Simulation summary

Formula, Symmetry, Functional, Cell volume per atom [Å³/atom]
monoclinic CdMg₃ZnS₂Te₃, Cm, r2SCAN+rVV10, 28.0